Calculated properties

Q: What does r2SCAN+rVV10 give for PSe₂Y₄ (R3̄m, no. 166)?
A: The modulus of rigidity (G) is 46.3 GPa, the modulus of elasticity is 115 GPa, the Poisson's ratio is 0.24, the mass per unit volume is 5.11 g/cm^3, the B is 74.3 GPa and the elastic anisotropy index Aᵁ is 0.73.

Q: What does r2SCAN+rVV10 and r2SCAN give for CdZn3Se4 (P-4m2) (remark: signs depend on the cell's orientation)?
A: The piezoelectric modulus d15 is -4.1 pC/N and the piezoelectric modulus d31 is -1.2 pC/N.

Q: What does r2SCAN+rVV10 give for MnSe₅Sr₂Zr (Cmc2₁, no. 36)?
A: The formation energy per atom is -1.77 eV per atom.

Task: estimate the PBEsol result for PdAu7 (Fm-3m).
Answer: formation energy per atom -0.04 eV per atom